Simulation summary

When Sb(N$_{3}$)$_{3}$ in P$\bar{1}$ is calculated with r²SCAN+rVV10, the effective mass of electrons at an angle of 5° to the crystallographic c axis is 0.63 m₀, the effective electron mass at 8° to the a* axis is 2.9 m₀ and the effective electron mass at 2° to the b* axis is 16 m₀.
We ran r²SCAN+rVV10 on C$_{4}$H$_{12}$CaO$_{10}$ in P$\bar{1}$ and found that its electron effective mass along [100] is 3.3 m₀, its effective electron mass at 15° to the [01$\bar{1}$] direction is 5.9 m₀ and its effective electron mass at 19° to the b* axis is 23 m₀.
When Tl$_{2}$NbBr$_{4}$Cl$_{2}$ in C2/m is calculated with r²SCAN+rVV10, the electron effective mass along a direction 18° from [100] is 3.0 m₀, the effective mass of electrons at an angle of 18° to the normal of the ab plane is 6.3 m₀ and the electron effective mass along [010] is 8.2 m₀.
We ran r²SCAN+rVV10 on LaYSe$_{3}$ in Pnma and found that its electron effective mass along [010] is 0.40 m₀, its effective electron mass in the c direction is 0.44 m₀ and its electron effective mass along [100] is 0.48 m₀.
When Ca(NH$_{2}$SO$_{3}$)$_{2}$·4H$_{2}$O in C2/c is calculated with r²SCAN+rVV10, the effective mass of electrons at an angle of 4° to the crystallographic c axis is 0.51 m₀, the electron effective mass along [010] is 0.56 m₀ and the effective electron mass at 4° to the a* axis is 0.59 m₀.
We ran r²SCAN+rVV10 on Tl3PbI5 in P212121 and found that its electron effective mass along [010] is 0.55 m₀, its electron effective mass along [100] is 0.83 m₀ and its effective electron mass in the c direction is 1.2 m₀.
We ran r²SCAN+rVV10 on C$_{10}$H$_{14}$CrN$_{2}$NaO$_{8}$ in C2/c and found that its electron effective mass along a direction 6° from [100] is 12 m₀.
When Ba$_{7}$AgGa$_{5}$Se$_{15}$ in P31c is calculated with r²SCAN+rVV10, the electron eff. mass (ab plane) is 0.32 m₀ and the effective electron mass in the c direction is 0.35 m₀.
We ran r2SCAN on Sr$_{2}$RhO$_{5}$ in Pnma and found that its electron effective mass along [100] is 2.5 m₀, its effective electron mass in the c direction is 14 m₀ and its electron effective mass along [010] is 22 m₀.
We ran r2SCAN on K$_{2}$Si$_{4}$O$_{9}$ in P$\bar{1}$ and found that its effective electron mass at 25° to the [1$\bar{1}$1] direction is 0.54 m₀ and its conduction-band effective mass normal to that direction is 0.55 m₀.
We ran r2SCAN on Tl$_{2}$PbTa$_{2}$O$_{7}$ in I4/mmm and found that its electron eff. mass (ab plane) is 0.33 m₀.
We ran r²SCAN+U on K$_{2}$CoO$_{2}$ in P2$_{1}$/c and found that its effective mass of electrons at an angle of 15° to the normal of the ab plane is 0.70 m₀, its electron effective mass along a direction 15° from [100] is 0.76 m₀ and its electron effective mass along [010] is 0.86 m₀.
When LiNb(PO4)2 in C2/m is calculated with r2SCAN, the electron effective mass along [010] is 0.74 m₀ and the electron effective mass along [100] is 2.9 m₀.
We ran r2SCAN on Ag$_{2}$GeO$_{3}$ in Cmc2$_{1}$ and found that its electron effective mass along [010] is 0.31 m₀, its effective electron mass in the c direction is 0.32 m₀ and its electron effective mass along [100] is 0.44 m₀.
We ran r²SCAN+U on Cr2Si2O7 in C2/m and found that its effective mass of electrons at an angle of 22° to the normal of the ab plane is 1.9 m₀, its electron effective mass along [010] is 2.2 m₀ and its effective electron mass at 11° to the [10$\bar{1}$] direction is 23 m₀.
We ran r²SCAN+rVV10 on C$_{18}$H$_{8}$F$_{2}$S$_{2}$ in P2$_{1}$/c and found that its electron effective mass along [010] is 2.7 m₀, its effective electron mass at 16° to the [101] direction is 4.3 m₀ and its electron effective mass along a direction 34° from [100] is 25 m₀.